Computed values

Heusler Ni2ZrIn / DFT-r2SCAN / density ρ: 8.72 g cm⁻³ / energy above the convex hull of competing phases: 4 meV per atom / cohesive energy: 4.77 eV per atom / DOS at the Fermi level: 0.80 per eV per atom